We ran PBEsol on HSE06 bands + SOC on trigonal InGa2P3 (P3m1, no. 156) (-1.6% isotropic strain within the (0001) plane) and found that its direction-averaged hole drift mobility at room temperature is 216.3 cm²/Vs, its mean mobility of holes parallel to the strained plane at room temperature is 291.7 cm²/Vs and its out-of-plane hole mobility at room temperature (normal to the strain plane) is 65.56 cm²/Vs.